CuSiO3·H2O (R-3) by r2SCAN+U -> unit-cell edge length a 14.592 Å, c 7.744 Å [measured: a = 14.61, c = 7.8 Å (dioptase (phenacite type))]